{"formula": "Co2PtPdCuSi", "sg": "No. 25", "case": "SL with (m, n) = (1, 1)", "xc": "DFT (PBEsol)", "electronic DOS in a window of about ±0.4 eV centered on the Fermi energy [states/eV per atom]": 0.968, "spin polarisation of the electronic states near the Fermi level [%]": -63.86, "max. atomic spin moment ms [Bohr magnetons]": 1.287}
{"formula": "Zr3AlC2 MAX phase", "sg": "No. 194", "xc": "TM", "electronic DOS in a window of about ±0.4 eV centered on the Fermi energy [states/eV per atom]": 0.297}
{"formula": "YTiBr6", "sg": "No. 146", "xc": "PBEsol+SOC", "electronic DOS in a window of about ±0.4 eV centered on the Fermi energy [states/eV per atom]": 0.516, "max. atomic spin moment ms [Bohr magnetons]": 0.869, "largest absolute orbital contribution to an atom's magnetic moment [Bohr magnetons]": 0.090}
{"formula": "TaSn3S5Te3", "sg": "No. 6", "xc": "r2SCAN+rVV10", "electronic DOS in a window of about ±0.4 eV centered on the Fermi energy [states/eV per atom]": 0.223, "maximum zone-centre vibrational frequency of the computational cell [cm⁻¹]": 346.4}
{"formula": "Mg2NiAl3", "sg": "No. 194", "xc": "DFT (PBEsol)", "electronic DOS in a window of about ±0.4 eV centered on the Fermi energy [states/eV per atom]": 0.324}
{"formula": "LaNi3Cu2", "sg": "P6/mmm", "xc": "HISS+SOC", "electronic DOS in a window of about ±0.4 eV centered on the Fermi energy [states/eV per atom]": 0.317}
{"formula": "HfCo2Ga", "sg": "No. 221", "xc": "DFT-LDA", "electronic DOS in a window of about ±0.4 eV centered on the Fermi energy [states/eV per atom]": 0.801, "max. atomic spin moment ms [Bohr magnetons]": 0.000}
{"formula": "Mo12PtSi3", "sg": "Pmmm", "xc": "DFT (PBEsol)", "electronic DOS in a window of about ±0.4 eV centered on the Fermi energy [states/eV per atom]": 0.519}